First-principles data

cubic HfIr2Zn [No. 225] was studied in DFT (r2SCAN), where its shear modulus of elasticity equals 98.9 GPa, its Young's modulus (Y) equals 260 GPa, its ν equals 0.31, its density equals 16.9 g cm⁻³, its bulk modulus under hydrostatic loading equals 231 GPa and its AU equals 0.48.